{"compound": "rhombohedral Cs2TlNiF6", "space_group": "R-3m", "method": "r2SCAN+U", "unit cell volume (hexagonal axes) [Å³]": 1073, "number of formula units Z": 6}
{"compound": "tetragonal ScAuIn5", "space_group": "P4/mmm", "method": "HSE06", "cell volume V [Å³]": 164.8, "number of atoms in the cell": 7}